First-principles data

HSE06 gives Cl5 Ga1 Na4 [C2/m] (ε_biax = -1% in the (001) plane) a distance from chlorine to the furthest atom in its first coordination sphere of 2.981 Å and a (001) out-of-plane strain of 0.764 %.